* orthorhombic Bi2La3Te (#71): r2SCAN meta-GGA phonon-limited resistivity at 300 K along the best direction in r2SCAN 26.19 μΩ cm
* orthorhombic Ac3AsSe2 (#71): r2SCAN meta-GGA phonon-limited resistivity at 300 K along the best direction in r2SCAN 18.33 μΩ cm, ratio of the highest to the lowest resistivity by direction in r2SCAN 1.12, phonon-limited resistivity at 77 K by Ziman's formula in r2SCAN 3.99 μΩ cm, rise of the phonon-limited resistivity with temperature at 300 K in r2SCAN 0.346 % per K, Drude lifetime of the electrons at 300 K 11.2 fs, plasma energy in r2SCAN 4.72 eV